First-principles data

PET-OMAD-S (machine-learned potential) gives Au$_5$Nb$_3$ (Im$\bar{3}$m, No. 229) (remark: doubtful: the cell and its end members may not have kept one structure) an energy of mixing from Nb and Au in the Im-3m structure of 75.39 meV/atom.